First-principles data

| Formula | Symmetry | System | Functional | Remark | Result |
|---|---|---|---|---|---|
| BaGeTeO6 | P-6c2, No. 188 | - | r2SCAN | signs depend on the cell's orientation | ionic part of the EO coefficient r22 0.39 pm/V |
| BaAu4 | I4/mmm, No. 139 | - | r2SCAN | - | worst-axis resistivity scaling figure of merit ρ_0 × λ 76.0 ×10⁻¹⁶ Ω m² |
| MgCo4Ga3 | R-3m, No. 166 | germanium incorporated on the gallium sublattice (GeGa) (8-fold site), 1-in-12 replacement | PBEsol | - | DOS near E_F (about ±0.4 eV) 0.496 states/eV per atom |
| C20H28N4NiO14(1-10) surface | P-1, No. 2 | outermost layer H, subsurface H2N (out of CH4ON), 2 C (out of C4H), C2H (out of C4H), CH2O (out of CH4ON), HO and N | r²SCAN+rVV10 | - | local moment on the nickel atoms nearest the surface 1.67 μ_B |
| Ac3Os | R-3 | - | r2SCAN | the magnetic order is undecided | maximum local magnetic moment 0.02 μ_B; net magnetization 0.02 T; absolute spin polarisation at the Fermi level 2 % |
| L12 Pt3In | Pm-3m | (311) surface, 6.0 Å film | HSE06 | - | workfunction 4.89 eV |
| CaLaCoFeO6 | Pc, No. 7 | - | HSE06 | - | calculated smallest direct band-gap energy E_g,dir 1.82 eV |
| Ta2W3Mo2 | C2/m | - | r2SCAN | - | worst-axis resistivity scaling figure of merit ρ_0 × λ 9.97 ×10⁻¹⁶ Ω m² |
| Y8GeP3Se4 | R-3m, No. 166 | sulfur incorporated on the phosphorus sublattice (SP), 1-in-6 replacement | r2SCAN | - | DOS near E_F (about ±0.4 eV) 0.311 states/eV per atom |
| YMn6Ga2Sn4 | P6/mmm, No. 191 | - | r2SCAN | - | unscreened Drude plasma energy 3.78 eV; smallest principal Drude plasma energy ħω_p 3.30 eV; energy of the lowest-lying plasmon 14.72 eV; LSPR quality factor −ε′/ε″ (λ = 633 nm) 0.23; solar absorptance of an opaque sample 39 %; visible light transmittance of a 10 nm film 26 % |
| CdGaON | Pca2_1, No. 29 | - | r2SCAN | - | magnetization M 0.00 Bohr magnetons per atom |
| Pb3Cd2S5 | R-3m, No. 166 | - | PET-OMAD-S (machine-learned potential) | - | B_0 64 GPa |